Formula	Symmetry	Functional	Result
rhombohedral Ca3Hf5C5O3	R3m	DFT (r2SCAN)	unit cell volume (hexagonal axes) 626.4 Å³; number of formula units Z 3
rhombohedral Na3Ce3GeS8	R-3m	r2SCAN+rVV10	unit cell volume (hexagonal axes) 1094 Å³; number of atoms in the cell 45
monoclinic Y2ZrSnO6	C2	DFT (r2SCAN)	unit cell volume 279.2 Å³; number of atoms in the cell 20
rhombohedral LiNpNSe	R-3m	DFT (r2SCAN)	unit cell volume (hexagonal axes) 417.1 Å³; number of atoms in the cell 24